beta-LiAl (Fd-3m)
functional: r²SCAN
DOS near E_F (about ±0.2 eV): 0.135 states/eV per atom
direction-averaged Drude plasma frequency: 2.575 eV
directionally averaged resistivity–mean free path product: 41.03 10⁻¹⁶ Ω m²

ReC2 (P63/mmc), on the lattice of ReB2
functional: r2SCAN+SOC
DOS near E_F (about ±0.2 eV): 0.530 states/eV per atom

Ba2IrO4 (I4/mmm, no. 139), uniaxially strained by +1.5% along [100]
functional: LDA
DOS near E_F (about ±0.2 eV): 0.485 states/eV per atom
strain energy per atom: 1.857 meV per atom
uniaxial stress σ (positive in tension): 2.580 GPa

HfTiNbN3 (I4mm, no. 107)
functional: r²SCAN
DOS near E_F (about ±0.2 eV): 0.312 states/eV per atom

WSi (Pm-3m, no. 221)
functional: PBEsol
DOS near E_F (about ±0.2 eV): 1.074 states/eV per atom
direction-averaged Drude plasma frequency: 8.106 eV
directionally averaged resistivity–mean free path product: 4.447 10⁻¹⁶ Ω m²

C54 TiSi2 (Fddd)
functional: LDA
DOS near E_F (about ±0.2 eV): 0.366 states/eV per atom

HfMoN (P3m1, no. 156)
functional: r²SCAN
DOS near E_F (about ±0.2 eV): 0.311 states/eV per atom
mean Fermi speed: 5.803 10⁵ m/s
VRH shear modulus G: 127.5 GPa
polycrystalline Young's modulus (Hill): 324.2 GPa
elastic stiffness coefficient c11: 433.6 GPa
elastic stiffness coefficient c12: 110.6 GPa

RuMoN (I-4m2, no. 119)
functional: PBEsol
DOS near E_F (about ±0.2 eV): 0.778 states/eV per atom
direction-averaged Drude plasma frequency: 4.173 eV
in-plane Drude plasma frequency: 4.226 eV
c-axis unscreened plasma energy: 4.066 eV
directionally averaged resistivity–mean free path product: 9.216 10⁻¹⁶ Ω m²
ρλ figure of merit for basal-plane transport: 8.959 10⁻¹⁶ Ω m²

RuCoAl2 (P4/mmm)
functional: PBE
DOS near E_F (about ±0.2 eV): 0.585 states/eV per atom
mean Fermi speed: 3.769 10⁵ m/s
VRH shear modulus G: 108.4 GPa
polycrystalline Young's modulus (Hill): 272.8 GPa
elastic stiffness coefficient c11: 296.3 GPa
elastic stiffness coefficient c12: 125.6 GPa

CsCl-type RuGa
functional: PBE
DOS near E_F (about ±0.2 eV): 0.959 states/eV per atom
mean Fermi speed: 4.534 10⁵ m/s

sodium (Na) (P63/mmc, no. 194)
functional: PBEsol
DOS near E_F (about ±0.2 eV): 0.467 states/eV per atom
mean Fermi speed: 10.51 10⁵ m/s
direction-averaged Drude plasma frequency: 6.040 eV
in-plane Drude plasma frequency: 6.038 eV
c-axis unscreened plasma energy: 6.044 eV
directionally averaged resistivity–mean free path product: 13.92 10⁻¹⁶ Ω m²
experiment: Na (Im-3m): plasma energy = 5.91 eV (from optical plasma edge, core polarisation neglected); Na (bcc, Im-3m): plasma energy = 5.71 eV (optical)

aluminum (Al)
functional: SCAN
DOS near E_F (about ±0.2 eV): 0.370 states/eV per atom
mean Fermi speed: 15.25 10⁵ m/s